crystal, symmetry, system, theory, remark, result
tetragonal Ga2 H4 Li2 Sc2 Ti1, #139, -, r²SCAN, -, total magnetic moment per atom 0.00 μB per atom
KAu3In4, P4/mmm, (102) surface, r²SCAN+rVV10, -, surface energy per unit area 0.70 J/m^2
Cd3SeS2, Fdd2, interstitial S, r²SCAN+rVV10 with HSE06 band edges, -, unpaired-electron count n_unp at a net charge of +1 1; unpaired-electron count n_unp at a net charge of 0 0.00
cubic Bi1 Rh1 S1, #198, -, HSE06+D3, -, ΔEf -0.68 eV/atom
Rb4CuAuAs2, C2/m, -, r²SCAN+rVV10, -, effective mass of holes in the a direction 2.1 mₑ; hole eff. mass (b direction) 3.2 mₑ; mh* along c 4.0 mₑ
cubic Cu1 In1 Pt1 Ti1, #216, in the TiNiCuIn lattice, HSE06, -, lowest optical-branch frequency at the BZ center (negative for an imaginary mode) 131.5 cm-1
orthorhombic Ge2 Si2 Ta1 Ti3, #25, "Nb_Ta defect, substitution level 1/4", rev-vdW-DF2, doubtful: it includes the strain energy of another functional's geometry, substitutional energy -0.29 eV
ScMg4Zr2, I4/mmm, -, r²SCAN, -, V/N 22.8 Å³ per atom